First-principles data

rhombohedral GaF₃ / vdW-DF3-opt2 / volume of the conventional unit cell (hexagonal axes, 24 atoms): 276.5 Å³
Ca2ZrO4 (Pbca) / r2SCAN / volume of the conventional unit cell: 389.5 Å³ / number of atoms in the cell: 28 / volume per atom: 13.91 Å³
ZnAs₂ (P4₃2₁2, tetragonal) / HSE06 / volume of the conventional unit cell (24 atoms): 568.8 Å³
MnVS4 (P-6m2) / PBE+D3(BJ) / volume of the conventional unit cell: 95.25 Å³ / number of atoms in the cell: 6
NbPdZn2 (P4/mmm) / PBEsol / volume of the conventional unit cell: 58.57 Å³ / number of atoms in the cell: 4
C₁₇H₁₃ClFNO₃ (P1̄, triclinic) / r2SCAN+rVV10 / volume of the conventional unit cell (Z = 2): 728.6 Å³ / volume per atom: 10.12 Å³
LiSi₆As₃ (Cmc2₁, orthorhombic) / r2SCAN / volume of the conventional unit cell: 836.4 Å³ / number of atoms in the cell: 40
BaPtHg (P6₃/mmc, hexagonal) / r2SCAN+rVV10 / volume of the conventional unit cell (6 atoms): 166.4 Å³ / volume per atom: 27.73 Å³
WAl₃ (Pm3̄m, cubic) / HSE06 / volume of the conventional unit cell (Z = 1): 60.00 Å³
YInAl2N4 (Pmmm) / PET-OMat-S (machine-learned potential) / volume of the conventional unit cell: 92.66 Å³ / number of atoms in the cell: 8
BaWCu₂ (Pmma, orthorhombic) / r2SCAN / volume of the conventional unit cell (80 atoms): 1838 Å³
corundum-type Rh₂O₃ / r2SCAN+U / volume of the conventional unit cell (hexagonal axes, 30 atoms): 317.4 Å³ / volume per atom: 10.58 Å³
Li₃NiCu₅Ge₃ (P4/nmm, tetragonal) / r2SCAN / volume of the conventional unit cell: 292.3 Å³ / number of formula units Z: 2
V4TiC4 (I4/m) / r2SCAN / volume of the conventional unit cell: 182.1 Å³ / number of formula units Z: 2
CsBr₃ (R3̄m, rhombohedral) / PBEsol / volume of the conventional unit cell (hexagonal axes, 12 atoms): 434.5 Å³ / volume per atom: 36.21 Å³
AgScSe₂ (P2₁2₁2₁, orthorhombic) / r2SCAN / volume of the conventional unit cell (16 atoms): 357.3 Å³ / volume per atom: 22.33 Å³